Computed values

| Crystal | Space group | Functional | Result |
|---|---|---|---|
| La4Ag3Cu | P4/mmm | GGA-PBEsol | unit cell volume (8 atoms) 204.2 Å³ |
| In4SbAs3 | P-43m | r²SCAN | unit cell volume 241.0 Å³; number of formula units Z 1 |